Task: estimate the r2SCAN meta-GGA result for ZrTi2MoZn2 (Cmmm).
Answer: conventional cell volume (12 atoms) 198.8 Å³

Q: What does DFT (PBEsol) give for trigonal ZnO (zinc oxide) (P3m1)?
A: The unit cell volume (Z = 6) is 141.3 Å³ and the volume per atom is 11.77 Å³.

Q: What does DFT (PBE) give for tetragonal PbBi intermetallic (P4/mmm)?
A: The volume of the conventional unit cell (2 atoms) is 64.57 Å³.

Task: estimate the r2SCAN+SOC result for tetragonal Ti₆MoCu intermetallic (I4/mmm).
Answer: volume of the unit cell 257.0 Å³ and number of formula units Z 2